formula	symmetry	method	remark	result
tetragonal W8V	#139	SevenNet-0 (machine-learned potential)	-	cell volume 287.2 Å³; number of atoms in the cell 18
YSc2In3Se6	C2/m	r2SCAN50	-	cell volume 639.8 Å³; number of formula units Z 2
triclinic C12H4I4O2S4	#2	r2SCAN+D4	-	cell volume 442.3 Å³; number of atoms in the cell 26
orthorhombic CrY3S6	#58	r2SCAN	-	cell volume (40 atoms) 802.0 Å³; volume per atom 20.05 Å³
CsVWO6	Imma	r2SCAN	-	cell volume (Z = 4) 513.4 Å³
monoclinic ordered In0.25Ga0.75P0.5As0.5	#8	MACE-MPA-0 (machine-learned potential)	-	cell volume (16 atoms) 378.2 Å³
colquiriite-type GaCaLiF6	-	r2SCAN	-	cell volume (Z = 2) 216.9 Å³; volume per atom 12.05 Å³
β-BeI2	-	AM05	it relaxed far from the starting structure	cell volume 3781 Å³; number of atoms in the cell 96
orthorhombic NaNO2	#44	PBEsol	-	cell volume 106.2 Å³; number of formula units Z 2
tetragonal CuRu2NbTa2	#99	HSE06	-	cell volume 92.86 Å³; number of formula units Z 1
tetragonal Ni2RbS2	#139	r2SCAN	-	cell volume 191.0 Å³; number of atoms in the cell 10
monoclinic Zn2SnTl2Te4	#12	PET-MAD-S 1.6 (machine-learned potential)	-	cell volume 578.1 Å³; number of atoms in the cell 18; volume per atom 32.12 Å³
KSbHf2O6	I-42m	PBEsol	-	cell volume 261.2 Å³; number of atoms in the cell 20
triclinic Ga6PSb2As3	#1	HSE06	-	cell volume (Z = 1) 292.0 Å³
Ag3PtAu4Al8	P1	PBEsol	-	cell volume (16 atoms) 265.7 Å³
trigonal ZrSiC2	#156	PET-OMat-S (machine-learned potential)	-	cell volume (20 atoms) 270.9 Å³; volume per atom 13.54 Å³
cubic SnSrS3	#221	vdW-DF2	-	cell volume (5 atoms) 143.6 Å³
monoclinic ordered K0.25Na0.75GaTe2	#4	r2SCAN+rVV10	-	cell volume (32 atoms) 1034 Å³
CaIn2Ge2	C2/m	HSE06	-	cell volume (10 atoms) 252.2 Å³; volume per atom 25.22 Å³
YGa3InN5	Imm2	SCAN	-	cell volume (20 atoms) 222.7 Å³
rhombohedral K5HCl4	#166	r2SCAN+rVV10	-	cell volume (hexagonal axes, Z = 3) 866.1 Å³; volume per atom 28.87 Å³
monoclinic AgY4Se2S	#10	r2SCAN	-	cell volume 191.0 Å³; number of formula units Z 1
Ga2CS	P3m1	rSCAN	-	cell volume (Z = 1) 65.08 Å³; volume per atom 16.27 Å³
orthorhombic SnHfS3	#62	HSE06+D3	-	cell volume 448.6 Å³; number of formula units Z 4; volume per atom 22.43 Å³